DFT results

1. tetragonal ordered Sn0.5Ge0.5Se2 (I-4): PET-OMAD-S (machine-learned potential) elastic constant C44 17.37 GPa, Poisson's ratio (Hill average) 0.223, longitudinal speed of sound in a polycrystal 2.263 km/s, transverse speed of sound in a polycrystal 1.351 km/s, elastic Debye temperature 146.4 K
2. tetragonal Ga2PBi (I-42d): PET-OMAD-S (machine-learned potential) elastic constant C44 40.14 GPa, Poisson's ratio (Hill average) 0.273, longitudinal speed of sound in a polycrystal 3.865 km/s, transverse speed of sound in a polycrystal 2.161 km/s, elastic Debye temperature 245.1 K